Simulation summary

| Compound | Space group | Theory | Result |
|---|---|---|---|
| Eu2O12W3 | C2/c | LDA | conventional cell volume 896.9 Å³; number of formula units Z 4 |
| IrRu3 | Pm-3m | PBE | unit cell volume (4 atoms) 55.86 Å³; volume per atom 13.97 Å³ |
| AgInSe4Zn2 | I-42m | r2SCAN | unit cell volume (Z = 2) 404.1 Å³; volume per atom 25.25 Å³ |
| HfO6Sn2Ti | P4/mmm | MACE-MPA-0 (machine-learned potential) | volume of the conventional unit cell 133.5 Å³; number of formula units Z 1 |
| CdPt2Si2 | C2/m | r2SCAN | unit cell volume (Z = 2) 169.3 Å³; volume per atom 16.93 Å³ |
| C4NbTi4 | C2/m | r2SCAN | unit cell volume (Z = 2) 208.3 Å³; volume per atom 11.57 Å³ |
| AuPdZnZr | P4/nmm | PBE | cell volume V (Z = 2) 139.6 Å³ |
| Ge3Pd5Pt | Amm2 | PET-OMAD-S (machine-learned potential) | unit-cell volume (18 atoms) 267.1 Å³; volume per atom 14.84 Å³ |
| Hf4W | I4/m | LDA | unit cell volume (10 atoms) 193.8 Å³; volume per atom 19.38 Å³ |
| Th16As2O29 | Fmm2 | r2SCAN | conventional cell volume (188 atoms) 3023 Å³; volume per atom 16.08 Å³ |
| HfZr3Se8 | P1 | PBEsol | unit cell volume (12 atoms) 271.2 Å³; volume per atom 22.60 Å³ |
| Pb3Mg2S4Se | R3m | PBEsol | cell volume (hexagonal axes, 30 atoms) 686.7 Å³ |
| MnFe4Ni | Amm2 | PET-OMat-S (machine-learned potential) | volume of the conventional unit cell 137.7 Å³; number of formula units Z 2 |
| Cs2SnBr4I2 | I4/mmm | r2SCAN | conventional cell volume 721.6 Å³; number of atoms in the cell 18 |
| CuMoNbTi | F-43m | PBEsol | unit-cell volume (16 atoms) 242.7 Å³ |
| HfNa2O6S | R-3 | r2SCAN | cell volume (hexagonal axes) 301.0 Å³; number of atoms in the cell 30 |